We ran r2SCAN+rVV10 on AgCuSn2Te4 (Fmm2) and found that its ε_2^inter(0.5 eV) is 7.4, its ε_2^inter(0.75 eV) is 7.7, its ε_2^inter(1 eV) is 9.5, its ε_2^inter(1.25 eV) is 8.8, its ε_2^inter(1.5 eV) is 6.8 and its ε_2^inter(2 eV) is 6.8.
When Sr2Ag3AuSb4 (P-4m2) is calculated with r2SCAN+rVV10, the theoretical energy gap is 0.00 eV.
When a-Al0.7Si0.3O1.1N0.367 is calculated with r2SCAN+rVV10 (remark: a learned potential made the glass), the mass per unit volume is 2.99 g/cc.
We ran r2SCAN on Y6As2P3S (C2/m) and found that its EFG V_zz (As) is 0.67 ×10²¹ V/m², its quadrupole asymmetry parameter for arsenic is 0.34, its As quadrupolar coupling constant C_Q (absolute value) is 5.02 MHz, its highest NQR transition frequency for As is 2.56 MHz, its EFG V_zz (S) is -0.79 ×10²¹ V/m² and its quadrupole asymmetry parameter for sulfur is 0.59.
When YPd4As2 (Cmmm) is calculated with r2SCAN, the CIELAB lightness L* is 77, the color coordinate a* is 1, the colour coordinate b* is 4 and the CIE 1976 a,b chroma is 4.
When HgSnS2 (P4/mmm) is calculated with rVV10, the mean atomic volume is 23.6 Å³/atom.
We ran r2SCAN with HSE06's shift on a-Ge24Sb40Se36 (remark: a learned potential made the glass; this method failed a lab check: Tauc gap, between like materials) and found that its theoretical Tauc gap is 0.570 eV.
When a substitutional molybdenum impurity at the hafnium site in a-La18.18Hf18.18O63.64 (at.%) is calculated with HSE06 (remark: this method missed its lab check; a learned potential made the glass), the trap level σ over sites (vertical transition +2 → +1, energies from E_v) is 0.21 eV, the trap level σ over sites (vertical transition +1 → +2, energies from E_v) is 0.16 eV, the trap level σ over sites (vertical transition +1 → 0, energies from E_v) is 0.35 eV, the trap level σ over sites (vertical transition 0 → +1, energies from E_v) is 0.24 eV, the trap level σ over sites (vertical transition 0 → -1, energies from E_v) is 0.27 eV and the trap level σ over sites (vertical transition -1 → 0, energies from E_v) is 0.28 eV.
We ran PBEsol on Ag2Zn5Al (I4/mmm) (started as I4/mmm) and found that its near-Fermi-level density of states (DOS, window half-width ≈ 0.2 eV) is 0.314 states/eV per atom.
When RbCoF3 (Pm-3m) is calculated with r2SCAN+U, the first-neighbor distance r(Co–F) is 2.06 Å and the first-neighbor distance r(Rb–F) is 2.92 Å.
We ran r2SCAN+rVV10 on TlAgTeCl6 (P312) and found that its electron occupation of the 6s subshell per thallium atom is 2.0, its VBM-referenced center of mass of the occupied Tl 6s partial DOS is -3.36 eV, its electron occupation of the 6p subshell per thallium atom is 0.7, its electron occupation of the 4d subshell per silver atom is 9.9, its VBM-referenced center of mass of the occupied Ag 4d partial DOS is -1.59 eV and its electron occupation of the 5s subshell per tellurium atom is 2.0.
When RhAg2Zn3 (Cmmm) is calculated with r2SCAN, the ε′(633 nm) is -9.2 and the ε″(633 nm) is 11.
When Sc3NiPt2In3 (P-62m) is calculated with r2SCAN, the electron occupation of the 3d subshell per scandium atom is 1.8, the occupied Sc 3d band center relative to the Fermi level is -2.19 eV, the electron occupation of the 3d subshell per nickel atom is 8.9, the occupied Ni 3d band center relative to the Fermi level is -1.66 eV, the electron occupation of the 5d subshell per platinum atom is 9.0 and the occupied Pt 5d band center relative to the Fermi level is -3.51 eV.
We ran r2SCAN+rVV10 on C18H12CuN2O2 (P21/c) and found that its first-neighbor distance r(H–C) is 1.08 Å, its first-neighbor distance r(C–O) is 1.31 Å, its first-neighbor distance r(N–C) is 1.32 Å, its C–C nearest-neighbor distance is 1.38 Å and its first-neighbor distance r(Cu–O) is 1.94 Å.
When Sb vacancy in InAlSb2 (I-42d) (in the growth that favours it most) is calculated with r2SCAN+rVV10 with HSE06 band edges (remark: further charges may be stable), the formation energy with the Fermi level at midgap is 2.54 eV.
When KNiPuF6 (P312) is calculated with r2SCAN+U, the heat of formation is -3.20 eV per atom.